First-principles data

- Gd2Rh3Si5 (Ibam): r²SCAN largest atomic magnetic moment 7.06 μ_B, magnetization 0.00 T, spin polarization ratio at the Fermi energy (absolute value) 0.0 %, magnetic energy difference ΔE = E_other − E_FM (lowest-energy other order) -6 meV per magnetic atom
- GaP doped to 10^17.9 cm⁻³ with beryllium, grown at 850 °C in 10^−1.5 bar of hydrogen with the anion chemical potential a fraction 0.5 of the way from the anion-poor to the anion-rich limit, and subsequently annealed at 375 °C: HSE (33% exact exchange) defect energies in mass action log10 p (cm^-3) 17.82, log10 of the compensating charge concentration in cm⁻³ 13.2, supersaturation expressed as a chemical potential difference -0.494 eV
- Heusler LuCu2In (Fm-3m): GGA-PBEsol C44 62.97 GPa, ν_H 0.306, polycrystalline P-wave velocity 4.016 km s⁻¹, shear sound speed (polycrystalline) 2.123 km s⁻¹, Debye temperature from elastic constants 275.8 K
- NaNbS2 (P63/mmc), -1% uniaxial strain along [0001]: GGA-PBEsol lowest zone-center optical phonon frequency (negative if imaginary) 54.93 cm⁻¹, direction-averaged lattice contribution to the thermal conductivity at room temperature 14.45 W m⁻¹ K⁻¹, lattice thermal conductivity perpendicular to the c axis at room temperature 19.19 W m⁻¹ K⁻¹, κ_L along the c axis at room temperature 4.962 W m⁻¹ K⁻¹, Tr(κ_L)/3 at room temperature with zero isotopic mass variance 14.52 W m⁻¹ K⁻¹